Computed values

## monoclinic PtC2O4 (P2_1/c, monoclinic)
G0W0+BSE results
energy of the lowest bright exciton: 3.532 eV
onset of strong absorption (10 per μm): 3.333 eV
reflectance at 589 nm: 12.35 %
refractive index at 589 nm: 2.084

## cubic RbSrIrH6 (F-43m, cubic)
HSE06+BSE results
energy of the lowest bright exciton: 3.627 eV
refractive index at 589 nm with excitons: 2.074

## trigonal RbPtO6I (P312, trigonal)
HSE06+BSE results
energy of the lowest bright exciton: 3.214 eV